With DFT (r2SCAN), we obtain for Ag₃(SeO₄)F in P4̄3m a mean Ag on-site force constant of 42 N/m, a mean Se on-site force constant of 860 N/m, a mean O on-site force constant of 229 N/m and a mean F on-site force constant of 39 N/m.
With DFT (r2SCAN), we obtain for CsC₄O₃N₂H₄I in P1̄ a mean Cs on-site force constant of 24 N/m, a mean C on-site force constant of 872 N/m, a mean O on-site force constant of 467 N/m, a mean N on-site force constant of 802 N/m, a mean H on-site force constant of 228 N/m and a mean I on-site force constant of 24 N/m.
With DFT (r2SCAN), we obtain for scandium monogermanide in Cmcm a mean Sc on-site force constant of 122 N/m and a mean Ge on-site force constant of 126 N/m.
With r2SCAN+rVV10, we obtain for CuAlTe2 in Pm a mean Cu on-site force constant of 46 N/m, a mean Al on-site force constant of 123 N/m and a mean Te on-site force constant of 109 N/m.
Calculations on BaVTeO₆ in P3̄1c with DFT (r2SCAN) yield a mean Ba on-site force constant of 78 N/m, a mean V on-site force constant of 400 N/m, a mean Te on-site force constant of 697 N/m and a mean O on-site force constant of 219 N/m.
Calculations on Cs₂NaHoCl₆ in Fm3̄m with r2SCAN+rVV10 yield a mean Cs on-site force constant of 19 N/m, a mean Na on-site force constant of 46 N/m, a mean Ho on-site force constant of 185 N/m and a mean Cl on-site force constant of 57 N/m.
Calculations on MgCd₂O₃ in Cmc2₁ with DFT (r2SCAN) yield a mean Mg on-site force constant of 211 N/m, a mean Cd on-site force constant of 147 N/m and a mean O on-site force constant of 173 N/m.
Calculations on Sc2Te3 in P-31c with r2SCAN+rVV10 yield a mean Sc on-site force constant of 100 N/m and a mean Te on-site force constant of 91 N/m.
Calculations on LiFeO2 in Pna21 with r2SCAN+U yield a mean Li on-site force constant of 70 N/m, a mean Fe on-site force constant of 346 N/m and a mean O on-site force constant of 210 N/m.
With DFT (r2SCAN), we obtain for rhombohedral holmium oxyfluoride a mean Ho on-site force constant of 249 N/m, a mean O on-site force constant of 200 N/m and a mean F on-site force constant of 105 N/m.
Calculations on Ba₂ZnSbO₆ in R3̄m with DFT (r2SCAN) yield a mean Ba on-site force constant of 75 N/m, a mean Zn on-site force constant of 193 N/m, a mean Sb on-site force constant of 531 N/m and a mean O on-site force constant of 154 N/m.
Calculations on HZO in P2₁/c with DFT (r2SCAN) yield a mean Hf on-site force constant of 340 N/m, a mean Zr on-site force constant of 323 N/m and a mean O on-site force constant of 204 N/m.
Calculations on CaSnS₃ in R3̄ with DFT (r2SCAN) yield a mean Ca on-site force constant of 82 N/m, a mean Sn on-site force constant of 165 N/m and a mean S on-site force constant of 111 N/m.
With DFT (r2SCAN), we obtain for Cu₂FeInS₄ in I4̄2m a mean Cu on-site force constant of 68 N/m, a mean Fe on-site force constant of 158 N/m, a mean In on-site force constant of 147 N/m and a mean S on-site force constant of 146 N/m.
Calculations on CuMnGeS₄ in Imma with DFT (r2SCAN) yield a mean Cu on-site force constant of 76 N/m, a mean Mn on-site force constant of 151 N/m, a mean Ge on-site force constant of 124 N/m and a mean S on-site force constant of 124 N/m.
With r2SCAN+U, we obtain for AgNiF₆ in R3̄ a mean Ag on-site force constant of 310 N/m, a mean Ni on-site force constant of 460 N/m and a mean F on-site force constant of 114 N/m.
Calculations on L12 TmAl₃ with DFT (r2SCAN) yield a mean Tm on-site force constant of 195 N/m and a mean Al on-site force constant of 94 N/m.